First-principles data

Bi2Te3(0001) on a MoSe2(0001) substrate | r2SCAN+rVV10 | ideal work of separation: 0.27 J/m2 | shortest interatomic distance across the interface: 3.67 angstrom | interface dipole Δ: -0.03 eV
TiB2(0001) on a ZrMo2(111) substrate | r2SCAN+rVV10 | ideal work of separation: 7.77 J/m2 | shortest interatomic distance across the interface: 2.36 angstrom | work function of TiB2 minus that of ZrMo2: 2.71 eV
VH2(111) on an Y2MoO6(110) substrate | r2SCAN+rVV10 (remark: this method failed a lab check: work of separation) | ideal work of separation: 0.40 J/m2
Ge3N4(10-10) on a PbF2(110) substrate | r2SCAN+rVV10 | ideal work of separation: 1.39 J/m2 | shortest interatomic distance across the interface: 1.77 angstrom | interface dipole Δ: 0.396 eV
TaSi2(0001) on a TiB2(10-11) substrate | r2SCAN+rVV10 | ideal work of separation: 3.97 J/m2 | shortest interatomic distance across the interface: 2.12 angstrom | work function of TaSi2 minus that of TiB2: -0.37 eV
hexagonal MoS2(0001) on a BeSiN2(100) substrate | r2SCAN+rVV10 | ideal work of separation: 0.450 J/m2 | shortest interatomic distance across the interface: 2.86 angstrom | interface dipole Δ: -0.189 eV
Lu(0001) on a MoGe2(001) substrate, coincidence cell 3 | r2SCAN+rVV10 | ideal work of separation: 3.76 J/m2 | shortest interatomic distance across the interface: 2.72 angstrom | work function of Lu minus that of MoGe2: -1.85 eV
ZnO(11-20) on a TiO2(112) [I4_1/amd] substrate | r2SCAN+rVV10 | ideal work of separation: 1.57 J/m2 | shortest interatomic distance across the interface: 1.90 angstrom | interface dipole Δ: -1.26 eV
Cmcm SnSe(010) on Pnnm RuSb2(101) | r2SCAN+rVV10 | ideal work of separation: 0.86 J/m2 | shortest interatomic distance across the interface: 2.61 angstrom | interface dipole Δ: -0.74 eV
ZnGa2Te4(100) on an AgGaS2(101) substrate | r2SCAN+rVV10 | ideal work of separation: 0.34 J/m2 | shortest interatomic distance across the interface: 2.79 angstrom | interface dipole Δ: -0.68 eV
F-43m CuI(110) on P-1 Mg2V2O7(001) | r2SCAN+rVV10 | ideal work of separation: 0.243 J/m2 | shortest interatomic distance across the interface: 2.00 angstrom | interface dipole Δ: 0.502 eV
InGaP2(100) [zincblende (110)] on an InGaAs2(100) [zincblende (110)] substrate | r2SCAN+rVV10 | work of separation W_sep: 1.70 J/m2 | shortest interatomic distance across the interface: 2.38 angstrom | interface dipole Δ: 0.11 eV
Pmmn Cu3Sn(100) on P63/mmc WSe2(0001) | r2SCAN+rVV10 (remark: this method failed a lab check: work of separation) | ideal work of separation: 0.409 J/m2
I41/amd Sn(101) on Pm-3m VTc(100), fit 3 | r2SCAN+rVV10 | ideal work of separation: 3.69 J/m2 | shortest interatomic distance across the interface: 2.71 angstrom | work function of Sn minus that of VTc: 0.0945 eV
Cu3Au(111) on a Cu(111) substrate, coincidence cell 2 | r2SCAN+rVV10 | ideal work of separation: 3.48 J/m2 | shortest interatomic distance across the interface: 2.53 angstrom | work function of Cu3Au minus that of Cu: 0.249 eV
Cu6Sn5(001) on an InAs(110) substrate | r2SCAN+rVV10 (remark: this method failed a lab check: work of separation) | ideal work of separation: 1.16 J/m2
TaMoN(001) on a Ta2C(0001) substrate | r2SCAN+rVV10 | ideal work of separation: 3.17 J/m2 | shortest interatomic distance across the interface: 2.17 angstrom | work function of TaMoN minus that of Ta2C: -2.34 eV
Bi2Ti4O11(100) on a Ba3SiO5(001) substrate | r2SCAN+rVV10 | ideal work of separation: 1.27 J/m2 | shortest interatomic distance across the interface: 2.05 angstrom | interface dipole Δ: 2.62 eV
P21212 Pd7Se4(100) on R-3m GeSb2Te4(0001) | r2SCAN+rVV10 (remark: this method failed a lab check: work of separation) | ideal work of separation: 1.02 J/m2
TlF3(010) on a KLuS2(10-11) substrate | r2SCAN+rVV10 | ideal work of separation: 1.55 J/m2 | shortest interatomic distance across the interface: 2.04 angstrom
RbI(110) on a ZnAs2(100) substrate | r2SCAN+rVV10 | ideal work of separation: 0.32 J/m2 | shortest interatomic distance across the interface: 2.82 angstrom | interface dipole Δ: -1.17 eV
BeO(11-20) on a ZnTe(110) substrate | r2SCAN+rVV10 | ideal work of separation: 0.191 J/m2 | shortest interatomic distance across the interface: 3.17 angstrom | interface dipole Δ: -0.0867 eV
TiRu(110) on a CaNb2O6(010) substrate | r2SCAN+rVV10 (remark: this method failed a lab check: work of separation) | ideal work of separation: 2.20 J/m2
Zr(10-10) on a HfO2(010) [Pbca] substrate, coincidence cell 2 | r2SCAN+rVV10 (remark: this method failed a lab check: work of separation) | ideal work of separation: 2.93 J/m2
MgO(100) on a BaS(100) substrate | r2SCAN+rVV10 | ideal work of separation: 0.467 J/m2 | shortest interatomic distance across the interface: 2.81 angstrom | interface dipole Δ: 0.192 eV
P42/mnm MoO2(100) on P2/c ZnWO4(010) | r2SCAN+rVV10 (remark: this method failed a lab check: work of separation) | ideal work of separation: 0.90 J/m2
AlInP2(112) [zincblende (110)] on a CoF2(100) substrate | r2SCAN+rVV10 | ideal work of separation: 1.13 J/m2 | shortest interatomic distance across the interface: 1.78 angstrom | interface dipole Δ: 0.15 eV
tetragonal PbTiO3(100) on a Sb2S3(101) substrate | r2SCAN+rVV10 | ideal work of separation: 0.55 J/m2 | shortest interatomic distance across the interface: 2.16 angstrom | interface dipole Δ: -1.16 eV
Ti2O(0001) on a Ge2Sb2Te5(0001) substrate | r2SCAN+rVV10 (remark: this method failed a lab check: work of separation) | ideal work of separation: 1.80 J/m2
Immm Nb3B4(011) on Fm-3m MgSe(100) | r2SCAN+rVV10 (remark: this method failed a lab check: work of separation) | ideal work of separation: 1.65 J/m2
Pd(111) in contact with zabuyelite-structured Li2CO3(001) | r2SCAN+rVV10 (remark: this method failed a lab check: a work of adhesion's change between two substrates) | ideal work of separation: 0.520 J/m2 | min(W_sep, 2γ_metal): 0.518 J/m2 | wetting angle θ: 137 deg
tetragonal PbTiO3(100) on a rhombohedral BaTiO3(11-20) substrate | r2SCAN+rVV10 | ideal work of separation: 1.28 J/m2 | shortest interatomic distance across the interface: 1.90 angstrom | interface dipole Δ: 0.516 eV